DFT results

Calculations on Ac₂CuMnO₆ [C2/m] with HSE06 hybrid DFT yield a sizes of the largest moments within atomic spheres (Mn) of 2.71 μB and a sizes of the largest moments within atomic spheres (Cu) of 0.79 μB.